Computed values

monoclinic IK$_{3}$P$_{2}$Pd (P2$_{1}$/m), gap: HSE06, wavelength: 589, thickness: 500
functional: r²SCAN+rVV10 with independent particles and HSE06's gap
difference in optical absorption threshold between polarizations: 0.21 eV
linear absorption coefficient at a wavelength of 589 nm: 0.24 per μm
theoretical maximum solar cell efficiency for a film 500 nm thick: 14.0 %
IPA optical dielectric constant: 5.64

Ba3LuSb2O9 (Immm), gap: G0W0, wavelength: 311, thickness: 500
functional: r²SCAN with independent particles and G0W0's gap
difference in optical absorption threshold between polarizations: 0.55 eV
linear absorption coefficient at a wavelength of 311 nm: 9.73 per μm
IPA optical dielectric constant: 4.20
V$_{d}$: 21.1

monoclinic As$_{2}$IrReTe$_{2}$ (P2$_{1}$), gap: HSE06, wavelength: 589, thickness: 500
functional: r²SCAN+rVV10 with independent particles and HSE06's gap
difference in optical absorption threshold between polarizations: 0.20 eV
linear absorption coefficient at a wavelength of 589 nm: 30.23 per μm
theoretical maximum solar cell efficiency for a film 500 nm thick: 23.5 %
IPA optical dielectric constant: 19.08

triclinic BaGeO$_{3}$ (barium germanate) (P$\bar{1}$), gap: HSE06, wavelength: 589, thickness: 500
functional: r²SCAN+rVV10 with independent particles and HSE06's gap
difference in optical absorption threshold between polarizations: 0.11 eV
linear absorption coefficient at a wavelength of 589 nm: 0.00 per μm
IPA optical dielectric constant: 3.03
V$_{d}$: 48.9

hexagonal B$_{2}$S$_{3}$ (diboron trisulfide) (P6$_{3}$/mcm), gap: HSE06, wavelength: 589, thickness: 500
functional: r²SCAN with independent particles and HSE06's gap
difference in optical absorption threshold between polarizations: 0.96 eV
linear absorption coefficient at a wavelength of 589 nm: 0.05 per μm
theoretical maximum solar cell efficiency for a film 500 nm thick: 15.0 %
IPA optical dielectric constant: 5.34

rhombohedral K$_{3}$SSbSe$_{3}$ (R3c), gap: HSE06, wavelength: 589, thickness: 500
functional: r²SCAN+rVV10 with independent particles and HSE06's gap
difference in optical absorption threshold between polarizations: 0.09 eV
linear absorption coefficient at a wavelength of 589 nm: 0.00 per μm
theoretical maximum solar cell efficiency for a film 500 nm thick: 4.5 %
IPA optical dielectric constant: 4.59

orthorhombic Ba$_{5}$H$_{2}$I$_{4}$O$_{2}$ (Cmcm), gap: G0W0, wavelength: 355, thickness: 500
functional: r²SCAN+rVV10 with independent particles and G0W0's gap
difference in optical absorption threshold between polarizations: 0.13 eV
linear absorption coefficient at a wavelength of 355 nm: 0.00 per μm
theoretical maximum solar cell efficiency for a film 500 nm thick: 0.0 %
IPA optical dielectric constant: 3.64
V$_{d}$: 32.4

monoclinic Cl$_{2}$OSi$_{2}$ (C2/m)
functional: r²SCAN+D4 with independent particles and HSE06's gap
difference in optical absorption threshold between polarizations: 3.26 eV

spinel MgSc2Se4 (Fd-3m), gap: G0W0, wavelength: 480, thickness: 500
functional: r²SCAN+rVV10 with independent particles and G0W0's gap
difference in optical absorption threshold between polarizations: 0.00 eV
linear absorption coefficient at a wavelength of 480 nm: 0.00 per μm
theoretical maximum solar cell efficiency for a film 500 nm thick: 4.0 %
IPA optical dielectric constant: 5.91

monoclinic As$_{2}$Au$_{2}$Cs$_{3}$Cu (C2/m), gap: HSE06, wavelength: 589, thickness: 500
functional: r²SCAN with independent particles and HSE06's gap
difference in optical absorption threshold between polarizations: 0.06 eV
linear absorption coefficient at a wavelength of 589 nm: 2.51 per μm
theoretical maximum solar cell efficiency for a film 500 nm thick: 22.1 %
IPA optical dielectric constant: 7.01

tetragonal SrRe$_{2}$O$_{8}$ (strontium perrhenate) (P4/nnc), gap: own, wavelength: 589, thickness: 500
functional: r²SCAN with independent particles and r²SCAN's gap
difference in optical absorption threshold between polarizations: 0.13 eV
linear absorption coefficient at a wavelength of 589 nm: 0.00 per μm
theoretical maximum solar cell efficiency for a film 500 nm thick: 0.0 %
IPA optical dielectric constant: 3.36
V$_{d}$: 20.3